Computed values

Within r2SCAN+U, RuMnSr4O8 [No. 123] is found to have a free-carrier plasma frequency of 2.08 eV, a root-mean-square Fermi velocity of 4.44 ×10⁵ m/s, a resistivity–mean free path product (ρλ) of 55.6 ×10⁻¹⁶ Ω m², a lowest free-carrier plasma energy of 0.05 eV, a maximum Drude plasma frequency of 2.54 eV and a resistivity × MFP along the best axis of 37.1 ×10⁻¹⁶ Ω m². Al2Pd8V [No. 12] was studied in r²SCAN, where its atomic volume equals 14.6 Å³/atom. Y2C2F [C2/c] was studied in r²SCAN, where its ħω_p (intraband, unscreened) equals 2.61 eV, its lowest principal unscreened plasma frequency equals 1.06 eV, its lowest plasmon excitation energy equals 13.50 eV, its solar absorptance at zero transmittance equals 62 %, its luminous transmittance of a 10 nm thick film equals 53 % and its hyperbolic window width equals 0.00 eV. Within SevenNet-0 (machine-learned potential), Al2Ga3N2P3 [No. 8] is found to have an atomic volume of 17.0 Å³/atom.